First-principles data

compound	symmetry	system	functional	result
O-form P2O5	-	Cu(i) center	DD-RSH-CAM	charge-state transition level (+2/+1) referenced to the VBM 5.20 eV; charge-state transition level (+2/+1) under the CBM 5.56 eV; charge-state transition level (+1/-1) referenced to the VBM 7.50 eV; charge-state transition level (+1/-1) under the CBM 3.26 eV
N2SeS2O2	C2/c	(111) surface	r2SCAN+rVV10	surface energy γ 0.1 J/m^2